We ran r2SCAN+U on CdV₃O₇ in Pnma and found that its energy separation between the spin-up and spin-down valence band maxima is 1.92 eV and its energy of the other spin channel's band edge above the conduction band minimum is 0.63 eV. We ran r2SCAN+D3(BJ) on Sb₃AsO₄F₄ in P1 (remark: without LO-TO splitting) and found that its highest optical phonon frequency at Γ is 754 cm-1. When In₂SiS₃ in P-1 is calculated with r2SCAN+rVV10, the ΔE_hull is 83 meV/atom, the E_coh is 3.80 eV per atom and the ρ is 3.91 g/cm3. We ran r2SCAN+rVV10 on Cd2Zn2TeSe3 in C2 and found that its electron effective mass at 31° from c* is 0.11 m_0, its me* along b is 0.12 m_0 and its effective mass mn* for electrons 31° away from the a axis is 0.12 m_0. We ran r2SCAN+rVV10 on CsCuZnSe₂ in Cmme and found that its per-atom electron population of the occupied Cs(5p) states is 6.0, its Cs 5p-band center vs. VBM (occupied states) is -8.69 eV, its per-atom electron population of the occupied Cu(3d) states is 9.8, its Cu 3d-band center vs. VBM (occupied states) is -1.42 eV, its per-atom electron population of the occupied Zn(3d) states is 10 and its Zn 3d-band center vs. VBM (occupied states) is -6.68 eV. We ran r2SCAN meta-GGA on AuRh(SO₄)₂ in C2/m and found that its avg. Bader vol. (Au) is 27.7 Å^3, its avg. Bader vol. (Rh) is 11.8 Å^3, its avg. Bader vol. (S) is 3.6 Å^3 and its avg. Bader vol. (O) is 14.1 Å^3. When Tl2Ag2HfTe4 in C2/m is calculated with r2SCAN shifted to the HSE06 gap with spin–orbit coupling, the calculated offset of the absorption onset above the band gap is 0.05 eV, the direct absorption edge (α = 10 μm⁻¹) is 1.63 eV, the 589 nm absorption coefficient due to k-conserving transitions is 35 per μm and the theoretical maximum power conversion efficiency of a 0.5 μm thick solar cell from direct absorption is 15.9 %. When Ag–Si–S glass (8 at.% Ag, 29 at.% Si and 63 at.% S) is calculated with r2SCAN+rVV10 (remark: a learned potential made the glass; its conductivities tend to be high), the minimum thermal conductivity κ_min at 300 K from the Cahill model is 0.51 W/m·K, the high-temperature limit of the Cahill-Pohl minimum thermal conductivity is 0.53 W/m·K, the longitudinal sound speed cL is 3.75 km/s and the transverse sound speed cT is 2.06 km/s.